* Pm-3m NdZn(110) on Ia-3 Gd2O3(110): r2SCAN+rVV10 with HSE06 band edges (remark: this method failed a lab check: a barrier's change between two metals on one substrate; 4f levels left out) electron barrier 1.10 eV, hole barrier 4.29 eV
* MgS(100) [Fm-3m] covered by FeNi(100) [P4/mmm], lattice match 2: r2SCAN+rVV10 with HSE06 band edges (remark: this method failed a lab check: a barrier's change between two metals on one substrate) electron barrier 1.39 eV, hole barrier 2.44 eV